r²SCAN with HSE06 band edges gives Sr on Ti's site in anatase TiO2 (I41/amd) (in the growth that favours it most) (remark: further charges may be stable) a formation energy with Fermi level at valence band top (charge 0) of 5.58 eV, a formation energy with Fermi level at valence band top (charge -1) of 7.37 eV and a formation energy with Fermi level at valence band top (charge -2) of 8.57 eV.